Simulation summary

| compound | space group | functional | remark | F2 release energy [eV per molecule] |
|---|---|---|---|---|
| Al3Sn2F17 | No. 12 | r²SCAN | the crystal is unstable | 3.93 |